DFT results

Within r²SCANh, Ga24SnGe5O48 in P2/m is found to have a total spin moment per formula unit of 0.00 μB.

Within PBE, Li2MoO4 in Fddd is found to have a total spin moment per formula unit of 0.00 μB.

Ta4FeP in P4/mcc was studied in r2SCAN (remark: the magnetic order is undecided), where its total spin moment per formula unit equals 0.00 μB.

Within r2SCAN, GdCdPb2 in P4/mmm is found to have a total spin moment per formula unit of 0.00 μB.

Hf7TiO16 in P-1 was studied in r2SCAN, where its total spin moment per formula unit equals 0.00 μB.

Within r2SCAN, Yb(NO3)3 in P21/c (remark: the magnetic order is undecided) is found to have a total spin moment per formula unit of 0.00 μB.

Hf3SiC in Cmcm was studied in r2SCAN, where its total spin moment per formula unit equals 0.00 μB.

Within PBEsol, NbVCrCo in I4/mmm (remark: another spin order may be lower) is found to have a total spin moment per formula unit of 0.85 μB.

Within r²SCAN+U, LiLa2MnO6 in R-3 is found to have a total spin moment per formula unit of 2.0 μB.

CoNiCu3 in R3m was studied in HISS, where its total spin moment per formula unit equals 2.86 μB.

Cs2ThSe3 in Cmcm was studied in r2SCAN, where its total spin moment per formula unit equals 0.00 μB.

Mg2ZnGa3 in Cmcm was studied in r2SCAN, where its total spin moment per formula unit equals 0.00 μB.